Simulation summary

## ClK2N2 in No. 12
DFT (r2SCAN) results
volume of the conventional unit cell (Z = 2): 234.1 Å³

## ilmenite-type magnesium metasilicate
SevenNet-0 (machine-learned potential) results
volume of the conventional unit cell (hexagonal axes, Z = 6): 272.3 Å³

## Ta2P in P-62m
PET-OMat-S (machine-learned potential) results
unit cell volume (9 atoms): 142.1 Å³

## Ba8Ni3Pt in No. 166
hybrid DFT (HSE06) results
volume of the unit cell (hexagonal axes): 1602 Å³
number of atoms in the cell: 36
volume per atom: 44.49 Å³

## LaPt2TiZn in No. 119
hybrid DFT (HSE06) results
unit-cell volume (Z = 2): 198.6 Å³

## MgSnYb in No. 189
SevenNet-l3i5 (machine-learned potential) results
unit cell volume: 240.1 Å³
number of formula units Z: 3

## BeSe2Te2Zn3 in No. 25
PET-MAD-S 1.6 (machine-learned potential) results
cell volume V: 192.5 Å³
number of atoms in the cell: 8

## YNi2Ga in R-3m
DFT (PBEsol) results
unit cell volume (hexagonal axes, 12 atoms): 193.7 Å³

## FLuSe in No. 129
DFT (r2SCAN) results
volume of the conventional unit cell: 101.3 Å³
number of formula units Z: 2
volume per atom: 16.88 Å³

## wurtzite GaP in P63mc
PET-OMat-S+D3(BJ) (machine-learned potential) results
conventional cell volume: 80.80 Å³
number of formula units Z: 2

## Zn8InGa3Mg4 in P-1
hybrid DFT (HSE06) results
volume of the unit cell: 285.4 Å³
number of formula units Z: 1
volume per atom: 17.84 Å³

## Ni3Si2Ti3Zn in No. 189
DFT (r2SCAN) results
unit cell volume (9 atoms): 118.5 Å³
volume per atom: 13.17 Å³